rev-vdW-DF2 run on Sn3Ge5CSi3 [P3m1, No. 156] finished: density of states within about 0.4 eV of the Fermi level = 0.090 states/eV per atom